With r2SCAN, we obtain for Cd$_2$Cs$_2$O$_3$ [P2$_1$/c, No. 14] a density-of-states mass of conduction electrons of 0.23 mₑ, a N$_C$ (300 K) of 2.7e+18 cm^-3, a gap to the next-higher conduction band of 3.02 eV, an effective mass (holes) of 2.5 mₑ, a m*$_{DOS}$,h of 2.7 mₑ and a N$_v$ at 300 K of 1.1e+20 cm^-3.
With HSE06, we obtain for U2NpHfN4 [P2/m] a computed band gap of 0.00 eV.
Calculations on antiperovskite AlCTi$_3$ with PBEsol+DMFT yield a maximum dynamically screened moment of a d shell in the paramagnetic state of 0.130 Bohr magnetons, a largest equal-time local magnetic moment of any d shell of 1.602 Bohr magnetons and a quasiparticle mass enhancement of 1.187.
With r2SCAN+rVV10, we obtain for the antiperovskite InNNi$_3$(111) surface (nonmagnetic calculation) a work function of 4.94 eV.
With r2SCAN+rVV10, we obtain for As$_6$Ca$_3$CeTh$_2$ [C2/m, No. 12] a distance to the convex hull of 1 meV per atom, a cohesive energy (E$_{coh}$) of 5.07 eV atom⁻¹, a calculated density of 6.03 g/cc and a formation energy with SOC of -1.571 eV atom⁻¹.
With r2SCAN+SOC, we obtain for Ba$_2$BiCa$_2$OSb [I4mm, No. 107] (remark: The undoped crystal's own electrons and holes change the coefficient by 10 μV/K or more up to 10¹⁹ per cm³ at 600 K and up to 10¹⁹ at 900 K, and the second set's often at heavier doping and lower temperature too. Those values hang on the gap, and on giving electrons and holes the same relaxation time. r2SCAN usually makes a gap too narrow. HSE06 gives these bands a gap of 0.39 eV) an intrinsic σ/τ along the a axis at 300 K of 0.015 ×10¹⁸ per Ω m s, an intrinsic σ/τ along the a axis at 600 K of 0.41 ×10¹⁸ per Ω m s, an intrinsic σ/τ along the a axis at 900 K of 1.5 ×10¹⁸ per Ω m s, an intrinsic electrical conductivity in the c direction divided by the relaxation time at 300 K of 0.00097 ×10¹⁸ per Ω m s, an intrinsic electrical conductivity in the c direction divided by the relaxation time at 600 K of 0.027 ×10¹⁸ per Ω m s and an intrinsic electrical conductivity in the c direction divided by the relaxation time at 900 K of 0.094 ×10¹⁸ per Ω m s.
Calculations on H$_6$RuYb$_2$ [Fm-3m, No. 225] with r2SCAN yield a bulk-to-shear modulus ratio of 1.54, a speed of longitudinal sound waves of 3.96 km s⁻¹, a transverse elastic wave velocity v$_t$ of 2.34 km s⁻¹, an average sound speed v$_{avg}$ of 2.59 km s⁻¹, a Θ$_D$ of 357 K and a minimum lattice thermal conductivity κ$_{min}$ of 1.0 W/(m K).
Calculations on Ni$_9$Si$_2$Zn [P4/mmm, No. 123] with r2SCAN yield an unscreened Drude plasma frequency ħω_p of 3.01 eV, a minimum Drude plasma frequency over polarization directions of 2.58 eV, a first (lowest) plasmon energy of 18.96 eV, a −ε′/ε″ (633 nm) of 0.48, a total solar absorptance of an opaque surface of 33 % and a visible transmittance T$_{vis}$ at a film thickness of 10 nm of 19 %.